{"compound": "NaAg₂Cu₃Cl₆", "space_group": "P31m", "method": "DFT-PBEsol", "volume of the unit cell (12 atoms) [Å³]": 260.6, "volume per atom [Å³]": 21.72}
{"compound": "Y4HfAs5", "space_group": "I4/m", "method": "DFT (r2SCAN)", "unit cell volume (20 atoms) [Å³]": 468.8}
{"compound": "CaMg₆La", "space_group": "P-6m2", "method": "DFT-PBEsol", "conventional cell volume [Å³]": 212.3, "number of formula units Z": 1, "volume per atom [Å³]": 26.54}
{"compound": "MgAg₃", "space_group": "P6₃/mmc", "method": "DFT-PBEsol", "unit cell volume [Å³]": 135.8, "number of formula units Z": 2}
{"compound": "V4WCN4", "space_group": "P3m1", "method": "DFT (LDA)", "unit-cell volume (10 atoms) [Å³]": 87.20}
{"compound": "Au₃Cu", "space_group": "I4/mmm", "method": "EAM (force field)", "conventional cell volume (Z = 2) [Å³]": 125.8}
{"compound": "Na3YF6", "space_group": "Fm-3m", "method": "r²SCAN+rVV10", "cell volume [Å³]": 631.2, "number of formula units Z": 4}
{"compound": "ZrNbW₄Cr₂N₄", "space_group": "I4mm", "method": "DFT (r2SCAN)", "cell volume V [Å³]": 282.4, "number of atoms in the cell": 24}
{"compound": "manganese mononitride", "space_group": "P4/mmm", "method": "r²SCAN+U", "volume of the conventional unit cell [Å³]": 242.4, "number of atoms in the cell": 22}
{"compound": "Ba₄Pt", "space_group": "Pm-3m", "method": "hybrid DFT (HSE06)", "cell volume [Å³]": 262.9, "number of formula units Z": 1, "volume per atom [Å³]": 52.59}
{"compound": "ZnO", "space_group": "R3m", "method": "hybrid DFT (HSE06)", "cell volume (hexagonal axes, 18 atoms) [Å³]": 214.9}
{"compound": "Pt₅Ag₃", "space_group": "Amm2", "method": "EAM (force field)", "unit cell volume (Z = 2) [Å³]": 243.5, "volume per atom [Å³]": 15.22}
{"compound": "Fe2Sb2PS", "space_group": "Pm", "method": "DFT-PBEsol", "unit cell volume (Z = 1) [Å³]": 96.19}
{"compound": "SiSSe", "space_group": "P3m1", "method": "rVV10", "conventional cell volume (3 atoms) [Å³]": 61.40, "volume per atom [Å³]": 20.47}
{"compound": "LaAuZn₂Ge", "space_group": "Fmm2", "method": "DFT-PBEsol", "cell volume [Å³]": 392.3, "number of atoms in the cell": 20}
{"compound": "Pb2ZrTiO6", "space_group": "Amm2", "method": "DFT (LDA)", "conventional cell volume (20 atoms) [Å³]": 261.7}